First-principles data

r2SCAN run on NNbO2Sr in Ima2 finished: volume of the conventional unit cell (Z = 4) = 268.9 Å³, volume per atom = 13.45 Å³
SevenNet-l3i5+D3(BJ) (machine-learned potential) run on AlBP2 in P-4m2 finished: volume of the unit cell = 57.89 Å³, number of formula units Z = 1
MACE-MPA-0+D3(BJ) (machine-learned potential) run on BrInSe in Pnma finished: volume of the conventional unit cell = 366.5 Å³, number of formula units Z = 4
r²SCAN+rVV10 run on AcLiMo6S2Se6 in P-1 finished: unit cell volume (32 atoms) = 646.1 Å³, volume per atom = 20.19 Å³
vdW-DF3-opt1 run on C2La3Si2 in I4/mmm finished: cell volume (Z = 2) = 294.1 Å³, volume per atom = 21.01 Å³
r2SCAN run on MnAg4Au5 in P4/mmm finished: unit cell volume = 173.7 Å³, number of atoms in the cell = 10, volume per atom = 17.37 Å³
r²SCAN+rVV10 run on GaMoSbSe5 in P-1 finished: unit cell volume (64 atoms) = 1572 Å³
r²SCAN+U run on GdMnO4 in I41/amd finished: unit cell volume (24 atoms) = 324.0 Å³, volume per atom = 13.50 Å³